DFT results

* C54 titanium disilicide, neutral titanium antisite on the silicon site, 36-site supercell, μ_Si at the Si-rich limit: r2SCAN (remark: doubtful: it includes the strain energy of another functional's geometry) E_f 2.48 eV
* Mg₃La₃TlGa₂ (P3), neutral gallium-site vacancy (next to 3 La and 6 Mg), 27-atom cell, chemical potentials of the pure elements: PET-OMat-S (machine-learned potential) E_f 2.03 eV
* V₂Si₂O₉ (P3m1), neutral oxygen-site vacancy, oxygen-rich environment: r2SCAN E_f 2.09 eV
* InGaAsSb (Pm), neutral arsenic-site vacancy (next to 3 Ga and 1 In), 32-atom cell, chemical potentials of the pure elements: PET-MAD-S 1.6 (machine-learned potential) E_f 2.56 eV